DFT results

Crystal	Symmetry	Theory	Result
anatase-type ZrO2	-	PBEsol	volume of the conventional unit cell 170.7 Å³; number of atoms in the cell 12; volume per atom 14.22 Å³
MAX-phase AlCr2C	-	PBE+D3	volume of the conventional unit cell 86.48 Å³; number of formula units Z 2; volume per atom 10.81 Å³
thortveitite (Sc2Si2O7)	C2/m, monoclinic	PBEsol	volume of the conventional unit cell (22 atoms) 253.0 Å³
In3Al2GaSb6	C2/m	PET-OMat-S (machine-learned potential)	volume of the conventional unit cell (24 atoms) 637.5 Å³
InCuS2	P3m1, trigonal	WC	volume of the conventional unit cell 84.57 Å³; number of atoms in the cell 4; volume per atom 21.14 Å³
Cu3TeSe2	Imm2, orthorhombic	r2SCAN	volume of the conventional unit cell 250.6 Å³; number of formula units Z 2
Gd4Te7	P2, monoclinic	r2SCAN+rVV10	volume of the conventional unit cell (Z = 1) 333.1 Å³; volume per atom 30.28 Å³
NiPtGeSi	Pm, monoclinic	PBEsol	volume of the conventional unit cell (8 atoms) 112.0 Å³